DFT results

CaYZnAl in P4mm / r2SCAN / unscreened Drude plasma frequency ħω_p 3.97 eV / minimum unscreened plasma energy over polarizations 3.67 eV / energy of the lowest-lying plasmon 12.50 eV / opaque-surface solar absorptance α_sol 43 % / T_lum (film thickness 10 nm) 23 % / hyperbolic bandwidth 0.00 eV